| Formula | Symmetry | Method | Bulk modulus [GPa] |
|---|---|---|---|
| VU2 | P6/mmm | r²SCAN | 176 |
| Sn2CuAg | P-3m1 | revPBE | 59 |
| FeNb2B2 | P4/mbm | r²SCAN | 247 |
| LuRbS2 | R-3m | PET-OMAD-S (machine-learned potential) | 42 |